Calculated properties

Zn2GeP2Cl2 (space group C2, No. 5); PET-OMat-S+D3(BJ) (machine-learned potential); conventional cell volume 309.5 Å³; number of atoms in the cell 14
Sr2Ga3Al intermetallic (space group Cm, No. 8); DFT-HSE06; conventional cell volume 287.2 Å³; number of atoms in the cell 12; volume per atom 23.93 Å³
SrLa2Ni3Ag3 intermetallic (space group P-62m, No. 189); PET-OMat-S (machine-learned potential); conventional cell volume (Z = 1) 204.2 Å³
TiMoH (titanium molybdenum hydride) (space group Amm2, No. 38); PET-OMat-S (machine-learned potential); conventional cell volume 70.36 Å³; number of atoms in the cell 6
Hg2IrF6 (space group P42/mnm); r2SCAN+rVV10; conventional cell volume 352.4 Å³; number of formula units Z 2
SrMg5Pb2O (space group Cm); DFT-r2SCAN; conventional cell volume (Z = 2) 403.1 Å³; volume per atom 22.40 Å³
Mg4RhPd2 (space group Cmmm); DFT-r2SCAN; conventional cell volume (14 atoms) 243.7 Å³
AlO(OH) (space group Pmn21); optB86b-vdW; conventional cell volume 57.20 Å³; number of atoms in the cell 8; volume per atom 7.150 Å³